Simulation summary

Mg3BN3 (P63/mmc) by r2SCANh -> net moment per formula unit 0.00 μB
CuCoSCl (I212121, orthorhombic) by r2SCAN meta-GGA -> net magnetic moment per f.u. 0.00 μ_B
Sr4PdCu3 (Pmm2, orthorhombic) by r2SCAN meta-GGA -> total magnetic moment 0.00 μB/formula unit
CaZn2Ti2Nb2O12 (R-3) by HSE06 hybrid DFT -> net moment per formula unit 0.00 μB
Na6TiO4(O2)2 (P21/m, monoclinic) by r2SCAN meta-GGA (remark: the magnetic order is undecided) -> total spin moment 2.00 μB per formula unit
LaSnSe3 (P21/c, monoclinic) by r2SCAN+rVV10 -> magnetic moment 0.00 μB/formula unit
MoVS2Se2 (P3m1, trigonal) by HSE12s (remark: another spin order may be lower) -> total spin moment 1.02 μB/formula unit
Y2IrCd (Fm-3m, cubic) by DFT (PBE) -> net moment 0.00 μB/formula unit
Fe6PtGa (P4/mmm, tetragonal) by r2SCAN meta-GGA -> net magnetic moment 16.92 μB per formula unit
Co3Sn3As4 (Pbca, orthorhombic) by r2SCAN+rVV10 -> net magnetic moment 0.00 μB/formula unit
Mn2PI (R-3m, rhombohedral) by DFT (PBEsol) -> net magnetic moment per f.u. 0.00 μ_B
CaHg3Sn (Pm-3m) by r2SCAN meta-GGA -> total spin moment 0.00 μB/formula unit
Sc3As2Te (P63/mmc, hexagonal) by r2SCAN meta-GGA -> net magnetic moment 0.00 μB/formula unit
BaCr2AsO10 (P-1) by r2SCAN meta-GGA -> total magnetic moment 0.00 μB per formula unit
CuHgO2 (C2/m) by r2SCAN+U+rVV10 -> net magnetic moment 0.00 μB/formula unit
RbNaPbSe2 (I-4m2, tetragonal) by r2SCAN+rVV10 -> total spin moment 0.00 μB/formula unit
AcFePuO6 (P312, trigonal) by r2SCAN+U -> magnetic moment 7.00 μB per formula unit
NiMn12Cl26 (P-3) by r2SCAN+U+rVV10 (remark: the magnetic order is undecided) -> magnetic moment per formula unit 58.00 μB
Cs6PtGa4S10 (C2/m, monoclinic) by r2SCAN meta-GGA -> total magnetic moment per formula unit 0.00 μB
Pd2Cu3Hg2 (Cmcm, orthorhombic) by r2SCAN meta-GGA -> magnetic moment 0.00 μB per formula unit
NbSiB (Cmcm, orthorhombic) by r2SCAN meta-GGA -> total magnetic moment 0.00 μB per formula unit
FePt6Zn (P4/mmm) by DFT (PBEsol) -> net moment 4.04 μB/formula unit
MnRuZn4 (P4/mmm, tetragonal) by WC (remark: another spin order may be lower) -> total magnetic moment per formula unit 2.69 μB
IrFe8 (I4/mmm, tetragonal) by DFT (PBEsol) (remark: doubtful) -> magnetic moment 0.19 μB per formula unit